Within HSE06 with spin–orbit coupling, conduction-band electrons in F6 Mg1 Zn2 (P4₂/mnm, #136) is found to have a Seebeck coefficient S at T = 900 K and doping concentration 1e+18 cm⁻³ of -546 μV/K, a Seebeck coefficient S at T = 900 K and doping concentration 1e+19 cm⁻³ of -349 μV/K and a Seebeck coefficient S at T = 900 K and doping concentration 1e+20 cm⁻³ of -165 μV/K. Within r²SCAN+rVV10, C10H5Cl4NS2 (P21) is found to have a V_zz(N) of -8.66 ×10²¹ V/m², a nitrogen electric field gradient (EFG) asymmetry parameter of 0.14, a N quadrupolar coupling magnitude of 4.28 MHz and a highest NQR transition frequency for N of 3.36 MHz. ytterbium dibromide (Pbcn, #60) (temperature: 300 K) was studied in r²SCAN+rVV10, where its κ_L along a equals 0.75 W/(m·K), its phonon thermal conductivity along b equals 0.82 W/(m·K) and its c-axis phonon thermal conductivity k_ph equals 0.88 W/(m·K). CaSi7N10 (Pc) was studied in r2SCAN meta-GGA (remark: signs depend on the cell's orientation), where its Pockels tensor component r33 equals 2.93 pm/V, its Pockels tensor component r13 equals 2.41 pm/V, its Pockels tensor component r53 equals -1.92 pm/V, its Pockels tensor component r23 equals -1.72 pm/V, its Pockels tensor component r11 equals 0.90 pm/V and its Pockels tensor component r51 equals 0.62 pm/V. Cu2 Pd1 Y1 (Fm3̄m, #225) was studied in GGA-PBEsol, where its electronic density of states near the Fermi level (within about 0.4 eV) equals 0.534 states/eV per atom and its max. Γ phonon freq. (computed cell) equals 197.5 cm^-1. a germanium telluride (100) [Fm3̄m]/lithium zinc phosphide (110) [F4̄3m] stack was studied in r²SCAN+rVV10, where its work of separation W_sep equals 0.59 J/m², its d_min (film–substrate) equals 2.51 Å and its interface dipole Δ equals 0.29 eV. uranium oxide tribromide (C2/m, #12) was studied in r²SCAN+rVV10, where its b-axis hole effective mass equals 4.9 mₑ. Ce1 Co1 F8 Li2 (Cmmm, #65) was studied in r²SCAN+U shifted to the HSE06 gap, where its RI (long-wavelength limit) equals 1.60, its high-frequency dielectric constant ε_∞ equals 2.56, its index of refraction at 589 nm equals 1.70, its optical birefringence (λ → ∞) equals 0.162, its birefringence value (Δn) at λ = 589 nm equals 0.356 and its direct absorption onset at α = 1 μm⁻¹ equals 2.30 eV.